compound; symmetry; functional; field gradient Vzz (In) [×10²¹ V/m²]; field gradient's asymmetry (In); quadrupole coupling size (In) [MHz]; highest NQR line (In) [MHz]; field gradient Vzz (Ga) [×10²¹ V/m²]; field gradient's asymmetry (Ga)
Sr3InGaSi2; Imm2; r2SCAN; 5.61; 0.74; 105; 16.7; 1.44; 0.32